Computed values

Crystal, Symmetry, Case, Theory, Remark, Result
SnCu₅Ce, Pnma, -, r2SCAN, -, per-atom electron population of the occupied Sn(5s) states 1.4; normalized first moment of the occupied Sn 5s projected density of states about EF -7.95 eV; per-atom electron population of the occupied Sn(5p) states 3.2; normalized first moment of the occupied Sn 5p projected density of states about EF -3.14 eV
SnIn₃Ag₄Sr₂, P4̄m2, -, r2SCAN, -, density of states at the Fermi level 0.44 per eV per atom
GaTaTiC, P3̄m1, -, r2SCAN, -, enthalpy of formation -0.75 eV per atom
Zn₄Au₃MgY₂, P4̄m2, -, r2SCAN, -, per-atom electron population of the occupied Y(4d) states 2.4; normalized first moment of the occupied Y 4d projected density of states about EF -2.33 eV; per-atom electron population of the occupied Au(5d) states 9.7; normalized first moment of the occupied Au 5d projected density of states about EF -5.17 eV; per-atom electron population of the occupied Zn(3d) states 10; normalized first moment of the occupied Zn 3d projected density of states about EF -7.58 eV
AuPd₂O₄, I4₁/a, -, r2SCAN, -, Im ε_inter at ħω = 3 eV 11; Im ε_inter at ħω = 5 eV 4.7
Li₆Si₂O₇, P4̄2₁m, -, r2SCAN, -, D_calc 2.44 g/cm^3; energy above the lowest-energy combination of other phases 16 meV atom⁻¹; E_coh 5.19 eV per atom
Pt₆PdCr₂, C2/m, -, r2SCAN, -, max. atomic-sphere spin moment ms 3.05 μ_B
PdNi₄Ti, F4̄3m, -, r2SCAN, -, μ_0M_s 0.19 T; P(EF) -52 %
FeLaN₂, P3₁21, -, r2SCAN, -, hole eff. mass (ab plane) 4.8 m₀; hole effective mass along the c axis 3.9 m₀
AlPt₂La, R3̄m, -, PET-OMat-S (machine-learned potential), without LO-TO splitting, top zone-centre optical mode 305 cm⁻¹
Ni5Pt7, Pmm2, -, r2SCAN, -, absolute value of the spin moment μS at the Ni site (SOC included) 1.04 μ_B; total spin moment (SOC included) 6.49 μB per formula unit
AgCuZnSnS₄, I4̄2m, chemically disordered alloy, HSE06, -, computed bandgap bowing coefficient b 0.49 eV
ZnRhBa₂N, P2₁/m, -, r²SCAN+rVV10, -, principal EFG component Vzz at the N site -0.76 ×10²¹ V/m²; quadrupole asymmetry parameter for nitrogen 0.53; absolute value of the nuclear quadrupole coupling constant of nitrogen 0.378 MHz; position of the highest-frequency peak in the nitrogen NQR spectrum 0.333 MHz
BeHg₃S₄, I4̄2m, -, "an optimally tuned hybrid (PBE-based, with a spin-orbit correction)", -, computed smallest vertical gap minus fundamental gap at the optimally tuned hybrid level 0.00 eV
Ga₂NiTi₃C, Fd3̄m, -, r2SCAN, -, orbital-resolved DOS at EF for Ti 3d (eV⁻¹ per Ti atom) 1.31; orbital-resolved DOS at EF for Ni 3d (eV⁻¹ per Ni atom) 0.42; orbital-resolved DOS at EF for Ga 4s (eV⁻¹ per Ga atom) 0.015; orbital-resolved DOS at EF for Ga 4p (eV⁻¹ per Ga atom) 0.29; orbital-resolved DOS at EF for C 2p (eV⁻¹ per C atom) 0.048
Sr2TiO(PO4)2, Cc, "N on O's site, site 4a at 0.38 0.13 0.29, in the growth that favours it most", r²SCAN with HSE06 band edges, -, midgap formation energy 1.98 eV